DFT results

When trigonal HfW2O8 (hafnium tungstate) (P-3m1, no. 164) is calculated with r²SCAN+D3(BJ), the unit-cell volume is 175.4 Å³ and the number of formula units Z is 1.
We ran vdW-DF-cx on tetragonal BaCa2Ag (P4/mmm, no. 123) and found that its unit-cell volume is 141.8 Å³, its number of atoms in the cell is 4 and its volume per atom is 35.44 Å³.
We ran B3LYP on tetragonal LuCu16B15S32 (P-4, no. 81) and found that its unit-cell volume (Z = 1) is 979.8 Å³ and its volume per atom is 15.31 Å³.
We ran PBEsol on monoclinic Sn3Ge (C2/m, no. 12) and found that its conventional cell volume (16 atoms) is 396.9 Å³ and its volume per atom is 24.81 Å³.
When orthorhombic SrCa3Se4 (Imma, no. 74) is calculated with PBEsol, the cell volume is 849.8 Å³ and the number of atoms in the cell is 32.
When tetragonal Ag2CuAsS4 (I-4, no. 82) is calculated with HSE12, the volume of the conventional unit cell (16 atoms) is 340.0 Å³.
We ran optPBE-vdW on tetragonal Ba2SrNSb (P4/mmm, no. 123) and found that its conventional cell volume is 160.2 Å³, its number of atoms in the cell is 5 and its volume per atom is 32.03 Å³.
When tetragonal Pt2CuGa (P4/mmm, no. 123) is calculated with HSE06, the unit-cell volume (Z = 1) is 56.03 Å³ and the volume per atom is 14.01 Å³.
When cubic antiperovskite potassium auride oxide is calculated with PBE, the volume of the conventional unit cell is 150.3 Å³ and the number of atoms in the cell is 5.
When AuCu (Pmmn) is calculated with PBEsol, the cell volume is 57.30 Å³ and the number of formula units Z is 2.
When Cs2KRhF6 (Fm-3m) is calculated with SG4, the cell volume V is 748.9 Å³ and the number of formula units Z is 4.
When hexagonal BaRh3Pb2 (P6/mmm, no. 191) is calculated with r2SCAN, the unit cell volume (Z = 1) is 133.5 Å³.